Simulation summary

## LaScAs in P4/nmm
r2SCAN+rVV10 results
interband ε2 (3 eV): 10
interband ε2 (5 eV): 8.8

## FeSi-type OsSi in P213, (110) surface, ending in Si over OsSi
r²SCAN results
outer atoms move out from slab middle (Si): -0.05 Å

## CoTi4(PO4)6 in #148
r2SCAN+U results
elastic constant (C11): 244 GPa
elastic constant (C12): 105 GPa
elastic constant (C13): 67.9 GPa
elastic constant (C33): 147 GPa
elastic constant (C44): 48.0 GPa
elastic constant (C14): -4.8 GPa

## TaFe2Pt in #123
vdW-DF results
density of states within about 0.4 eV of the Fermi level: 0.803 states/eV per atom
spin polarisation near the Fermi level: -55.93 %
largest spin moment on one atom: 1.651 μB

## Na2Zn3SnP4 in #8
r²SCAN results
energy above hull: 25 meV/atom
cohesive energy: 2.75 eV/atom
density: 3.91 g/cm³
formation energy with spin-orbit coupling: -0.416 eV/atom

## PuGa2 in #191
r²SCAN results
permittivity at 633 nm (ε1): 3.9
permittivity at 633 nm (ε2): 20

## SrSiS3 in P21/c
r2SCAN+rVV10 results
field gradient Vzz (Sr): -4.37 ×10²¹ V/m²
field gradient's asymmetry (Sr): 0.72
quadrupole coupling size (Sr): 32.2 MHz
highest NQR line (Sr): 5.13 MHz
field gradient Vzz (Si): -3.79 ×10²¹ V/m²
field gradient's asymmetry (Si): 0.86

## BiRe2O6(100) surface in #15
r²SCAN results
adsorption energy of whole H2 in r2SCAN: -0.09 eV

## MoN in Pm-3m
r²SCAN results
interband ε2 (0.5 eV): 5.9
interband ε2 (0.75 eV): 8.6
interband ε2 (1 eV): 11
interband ε2 (1.25 eV): 15
interband ε2 (1.5 eV): 29
interband ε2 (2 eV): 25

## K4Mg3H10 in I4/mmm
r²SCAN results
computed least direct gap: 4.31 eV

## C13H14Cl2CoN2 in #11
r2SCAN+rVV10 results
electrons per atom (filled shells, C 2p): 2.8
band centre from the valence band top (filled shells, C 2p): -5.50 eV
electrons per atom (filled shells, Cl 3p): 5.7
band centre from the valence band top (filled shells, Cl 3p): -2.28 eV

## wolframite-type magnesium molybdate, Cl at the O position, Wyckoff position 4g (0.28, 0.39, 0.06)
r2SCAN with HSE06 band edges results
remark: further charges may be stable
unpaired electrons (charge +1): 0.00
unpaired electrons (charge 0): 1

## Au6Zn in #166
r²SCAN results
remark: elastically unstable
density: 17.3 g/cm³

## La2Zn4InGa3 in #115, neutral Zn interstitial, 30-atom simulation cell
BEEF-vdW results
density of states within about 0.4 eV of the Fermi level: 0.296 states/eV per atom

## RbSrVBr6 in #163
r2SCAN with spin–orbit coupling results
spin magnetisation: 0.07 T

## monoclinic Ba2CoSi2O7, N at the O position (site 2 of 4), 1 out of 28
r²SCAN results
remark: doubtful
computed widest gap near the Fermi level: 0.687 eV

## Cu8Sb in #139
r²SCAN results
states at the Fermi level: 0.31 per eV per atom

## ScNb3Se6 in #182
r2SCAN+rVV10 with the gap of HSE06, with independent particles results
film's extinction coefficient k at 365 nm: 1.52
film's refractive index n at 365 nm: 3.36

## Sr3Mo2N6 in #44, for T = 600 K
r²SCAN results
median free path (heat carriers): 13 nm
median speed (heat carriers): 3.3 km/s
median lifetime (heat carriers): 3.7 ps

## Cs2WCl2F4 in #12
r2SCAN+U+rVV10 results
distance to the next valence band of its spin: 0.00 eV

## Ba2AuO2Br(11-20) surface in #166, 8.6 Å thick
HSE results
surface electron affinity: 1.12 eV

## double perovskite Ba2CaTeO6
r2SCAN+U ΔSCF, scaled to measurement results
estimated energy of Ce³⁺'s lowest 4f-5d absorption: 3.41 eV

## BaB2O4 in R-3c
r²SCAN results
electron density of states mass: 0.61 m_e
effective density of conduction states at 300 K: 1.2e+19 per cm³
distance to the next conduction band: 0.70 eV
hole mass: 3.3 m_e
hole density of states mass: 8.9 m_e
effective density of valence states at 300 K: 6.7e+20 per cm³

## Mg2AuSn in #123
vdW-DF3-opt2 results
volume: 20.7 Å³ per atom

## ScGaCo2 in #139
HISS results
volume: 12.7 Å³ per atom

## Na2CdCl4(010) surface in #55, terminated by Cl over Cd, from the bulk band edges
HSE results
surface electron affinity: 3.20 eV

## Ni2Rh2GeSi in P4mm
r²SCAN results
unscreened plasma energy of free electrons: 3.80 eV
least unscreened plasma energy over polarisations: 3.60 eV
lowest plasmon: 19.90 eV
sunlight absorbed by an opaque piece: 48 %
daylight through a 10 nm film: 28 %
width of hyperbolic range: 0.00 eV

## Cs3RbSn4Bi4 in Cm, -3% uniaxial strain along [001]
PET-OMat-S (machine-learned potential) results
volume: 44.3 Å³ per atom

## melt-quenched amorphous hafnium-silicon-nitrogen-oxygen (18.2 at.% Hf, 18.2 at.% Si, 18.2 at.% N and 45.5 at.% O), missing N atom, site-averaged
r²SCAN results
remark: the same calculation in HSE06 failed its lab check in oxides; a learned potential made the glass
transition level above valence band (+2/+1): 1.30 eV

## MnAu2Ga in #225
MACE-MPA-0 (machine-learned potential) results
lowest optical phonon at the zone centre (negative if imaginary): 76.04 cm⁻¹

## InGa3P3Sb in #156, with the lattice vectors of InGa3As3Sb
GGA-PBEsol results
lowest optical phonon at the zone centre (negative if imaginary): 45.17 cm⁻¹

## RhPdIn2 in Fm-3m
LDA results
volume: 16.4 Å³ per atom